First-principles data

Stillinger-Weber (force field) gives 10H-zinc sulfide a volume of the conventional unit cell (Z = 10) of 395.0 Å³ and a volume per atom of 19.75 Å³.
MACE-MPA-0 (machine-learned potential) predicts that Zn7S3Te4 (space group Imm2) has a volume of the conventional unit cell (28 atoms) of 713.7 Å³ and a volume per atom of 25.49 Å³.
PBE+D3 predicts that CsRbAgInBr6 (space group F-43m) has a volume of the conventional unit cell (40 atoms) of 1354 Å³.
PET-OMat-S (machine-learned potential) gives MnCoAlSi (space group F-43m) a volume of the conventional unit cell (16 atoms) of 178.8 Å³.
DFT (LDA) gives K2Li2TiSe4 (space group C222) a volume of the conventional unit cell (18 atoms) of 438.4 Å³.
r2SCAN+U gives ZnFeVO4 (space group Imma) a volume of the conventional unit cell (28 atoms) of 299.0 Å³.
DFT-r2SCAN predicts that Hf4SnC3 (space group P6_3/mmc) has a volume of the conventional unit cell of 238.4 Å³ and a number of atoms in the cell of 16.
DFT-r2SCAN predicts that Cu3Ag (space group C2/m) has a volume of the conventional unit cell (8 atoms) of 103.8 Å³.